First-principles data

Formula	Space group	Method	Absorption length at 30.4 nm (TDDFT) [nm]	Absorption length at 58.4 nm (TDDFT) [nm]	TDDFT reflectance at 30.4 nm [%]	TDDFT reflectance at 58.4 nm [%]
orthorhombic vanadium aluminum carbide V5AlC2	Immm, no. 71	r2SCAN meta-GGA	21.0	9.3	0.34	19.5
orthorhombic copper manganese hafnium sulfide CuMnHfS4	Imma, no. 74	r2SCAN meta-GGA	25.0	13.0	0.47	13.7